Simulation summary

Q: What does r²SCAN give for La<sub>3</sub>Rh<sub>2</sub>Al<sub>9</sub> (Immm, #71)?
A: The La 5d partial density of states at the Fermi level per eV per La atom is 0.60, the La 4f partial density of states at the Fermi level per eV per La atom is 0.059, the Rh 4d partial density of states at the Fermi level per eV per Rh atom is 0.49 and the Al 3p partial density of states at the Fermi level per eV per Al atom is 0.25.

Q: What does r²SCAN give for Ti<sub>4</sub>CN<sub>3</sub> (P2/c, #13)?
A: The Ti 3d partial density of states at the Fermi level per eV per Ti atom is 0.54, the C 2p partial density of states at the Fermi level per eV per C atom is 0.078 and the N 2p partial density of states at the Fermi level per eV per N atom is 0.096.

Task: estimate the r²SCAN result for TaMnP (P-62m).
Answer: Ta 5d partial density of states at the Fermi level per eV per Ta atom 0.51, Mn 3d partial density of states at the Fermi level per eV per Mn atom 0.58 and P 3p partial density of states at the Fermi level per eV per P atom 0.068

Q: What does r²SCAN give for Y<sub>2</sub>ZnInAl (P2<sub>1</sub>/m, #11)?
A: The Y 4d partial density of states at the Fermi level per eV per Y atom is 0.91, the Zn 3d partial density of states at the Fermi level per eV per Zn atom is 0.015, the In 5s partial density of states at the Fermi level per eV per In atom is 0.018, the In 5p partial density of states at the Fermi level per eV per In atom is 0.24 and the Al 3p partial density of states at the Fermi level per eV per Al atom is 0.23.

Q: What does r²SCAN+rVV10 give for NbW<sub>3</sub>Te<sub>6</sub>Se<sub>2</sub> (Pmm2, #25)?
A: The Nb 4d partial density of states at the Fermi level per eV per Nb atom is 0.73, the W 5d partial density of states at the Fermi level per eV per W atom is 0.54, the Te 5s partial density of states at the Fermi level per eV per Te atom is 0.009, the Te 5p partial density of states at the Fermi level per eV per Te atom is 0.11 and the Se 4p partial density of states at the Fermi level per eV per Se atom is 0.17.

Q: What does r²SCAN give for Mg<sub>2</sub>Pd<sub>3</sub>Au<sub>2</sub> (C2/m, #12)?
A: The Pd 4d partial density of states at the Fermi level per eV per Pd atom is 0.29 and the Au 5d partial density of states at the Fermi level per eV per Au atom is 0.079.

Task: estimate the r²SCAN result for La<sub>3</sub>Au<sub>4</sub>Si<sub>2</sub> (C2/m, #12).
Answer: La 5d partial density of states at the Fermi level per eV per La atom 0.49, La 4f partial density of states at the Fermi level per eV per La atom 0.063, Au 5d partial density of states at the Fermi level per eV per Au atom 0.037 and Si 3p partial density of states at the Fermi level per eV per Si atom 0.19

Task: estimate the r²SCAN result for SrLa2Zn2Ga2 (R-3m).
Answer: Sr 4d partial density of states at the Fermi level per eV per Sr atom 0.26, La 5d partial density of states at the Fermi level per eV per La atom 0.31, La 4f partial density of states at the Fermi level per eV per La atom 0.057, Zn 3d partial density of states at the Fermi level per eV per Zn atom 0.004, Ga 4s partial density of states at the Fermi level per eV per Ga atom 0.007 and Ga 4p partial density of states at the Fermi level per eV per Ga atom 0.064

Q: What does r²SCAN+rVV10 give for SrInAs (Pnma, #62)?
A: The Sr 4d partial density of states at the Fermi level per eV per Sr atom is 0.093, the In 5s partial density of states at the Fermi level per eV per In atom is 0.030, the In 5p partial density of states at the Fermi level per eV per In atom is 0.15, the As 4s partial density of states at the Fermi level per eV per As atom is 0.026 and the As 4p partial density of states at the Fermi level per eV per As atom is 0.074.

Task: estimate the r²SCAN result for NpAsSe (P2<sub>1</sub>/m, #11).
Answer: Np 6d partial density of states at the Fermi level per eV per Np atom 0.018, Np 5f partial density of states at the Fermi level per eV per Np atom 0.10, As 4s partial density of states at the Fermi level per eV per As atom 0.004, As 4p partial density of states at the Fermi level per eV per As atom 0.021 and Se 4p partial density of states at the Fermi level per eV per Se atom 0.023

Task: estimate the r²SCAN result for Ba<sub>8</sub>NiAgAu<sub>2</sub> (P2/m, #10).
Answer: Ba 5d partial density of states at the Fermi level per eV per Ba atom 0.76, Ni 3d partial density of states at the Fermi level per eV per Ni atom 0.14, Ag 4d partial density of states at the Fermi level per eV per Ag atom 0.014 and Au 5d partial density of states at the Fermi level per eV per Au atom 0.023

Task: estimate the r²SCAN result for Tm<sub>6</sub>Zn<sub>23</sub> (Fm-3m, #225).
Answer: Tm 5d partial density of states at the Fermi level per eV per Tm atom 0.69 and Zn 3d partial density of states at the Fermi level per eV per Zn atom 0.008

Q: What does r²SCAN give for NiPt<sub>3</sub>Cu<sub>4</sub> (Immm, #71)?
A: The Ni 3d partial density of states at the Fermi level per eV per Ni atom is 1.12, the Pt 5d partial density of states at the Fermi level per eV per Pt atom is 0.67 and the Cu 3d partial density of states at the Fermi level per eV per Cu atom is 0.16.

Q: What does r²SCAN give for Ca<sub>2</sub>Pd<sub>3</sub>Ga<sub>9</sub> (C2/c, #15)?
A: The Ca 3d partial density of states at the Fermi level per eV per Ca atom is 0.18, the Pd 4d partial density of states at the Fermi level per eV per Pd atom is 0.083, the Ga 4s partial density of states at the Fermi level per eV per Ga atom is 0.031 and the Ga 4p partial density of states at the Fermi level per eV per Ga atom is 0.13.

Q: What does r²SCAN+rVV10 give for NaTi<sub>3</sub>Bi<sub>5</sub> (P6/mmm, #191)?
A: The Ti 3d partial density of states at the Fermi level per eV per Ti atom is 0.82, the Bi 6s partial density of states at the Fermi level per eV per Bi atom is 0.016 and the Bi 6p partial density of states at the Fermi level per eV per Bi atom is 0.27.

Q: What does r²SCAN give for SrScAu<sub>2</sub> (Fm-3m, #225)?
A: The Sr 4d partial density of states at the Fermi level per eV per Sr atom is 0.64, the Sc 3d partial density of states at the Fermi level per eV per Sc atom is 1.33 and the Au 5d partial density of states at the Fermi level per eV per Au atom is 0.11.

Q: What does r²SCAN give for Y<sub>2</sub>AgAl (Fm-3m, #225)?
A: The Y 4d partial density of states at the Fermi level per eV per Y atom is 0.92, the Ag 4d partial density of states at the Fermi level per eV per Ag atom is 0.077 and the Al 3p partial density of states at the Fermi level per eV per Al atom is 0.16.

Q: What does r²SCAN give for Ca<sub>2</sub>PdZn<sub>7</sub> (P-4m2, #115)?
A: The Ca 3d partial density of states at the Fermi level per eV per Ca atom is 0.53, the Pd 4d partial density of states at the Fermi level per eV per Pd atom is 0.16 and the Zn 3d partial density of states at the Fermi level per eV per Zn atom is 0.007.

Q: What does r²SCAN give for Ru<sub>3</sub>PtGa<sub>4</sub> (Pmmm, #47)?
A: The Ru 4d partial density of states at the Fermi level per eV per Ru atom is 0.59, the Pt 5d partial density of states at the Fermi level per eV per Pt atom is 0.16, the Ga 4s partial density of states at the Fermi level per eV per Ga atom is 0.024 and the Ga 4p partial density of states at the Fermi level per eV per Ga atom is 0.11.

Task: estimate the r²SCAN result for Sc5Rh3 (Cmmm).
Answer: Sc 3d partial density of states at the Fermi level per eV per Sc atom 0.32 and Rh 4d partial density of states at the Fermi level per eV per Rh atom 0.18

Q: What does r²SCAN give for ZrTi<sub>2</sub>Pt<sub>9</sub> (P4/mmm, #123)?
A: The Zr 4d partial density of states at the Fermi level per eV per Zr atom is 0.13, the Ti 3d partial density of states at the Fermi level per eV per Ti atom is 0.55 and the Pt 5d partial density of states at the Fermi level per eV per Pt atom is 0.058.

Task: estimate the r²SCAN result for CaCuP (P6<sub>3</sub>/mmc, #194).
Answer: Ca 3d partial density of states at the Fermi level per eV per Ca atom 0.068, Cu 3d partial density of states at the Fermi level per eV per Cu atom 0.002 and P 3p partial density of states at the Fermi level per eV per P atom 0.006

Q: What does r²SCAN give for VPd<sub>5</sub>Zn<sub>4</sub> (P4/mmm, #123)?
A: The V 3d partial density of states at the Fermi level per eV per V atom is 1.12, the Pd 4d partial density of states at the Fermi level per eV per Pd atom is 0.13 and the Zn 3d partial density of states at the Fermi level per eV per Zn atom is 0.006.

Q: What does r²SCAN give for Ti3Mo3Ga2 (Pmm2)?
A: The Ti 3d partial density of states at the Fermi level per eV per Ti atom is 1.44, the Mo 4d partial density of states at the Fermi level per eV per Mo atom is 1.20, the Ga 4s partial density of states at the Fermi level per eV per Ga atom is 0.038 and the Ga 4p partial density of states at the Fermi level per eV per Ga atom is 0.33.